[DFT (r2SCAN)] Sc-Al compound ScAl3 (space group P63/mmc), (10-10) face, top layer half a layer of Al, then Sc2Al2: work function = 3.83 eV
[DFT (r2SCAN)] zirconium tin boride Zr5Sn3B (space group P63/mcm), (0001) face, top layer Zr (out of Zr2B), then Zr3Sn3: work function = 3.29 eV
[DFT (LDA)] Nb2S3Te, sheet, +1.6% uniaxial strain along a shortest lattice vector (remark: doubtful): work function = 5.94 eV
[hybrid DFT (HSE06)] Mn2CrGeN (space group I4/mcm), (100) surface, 7.8 Å film (remark: doubtful): work function = 3.28 eV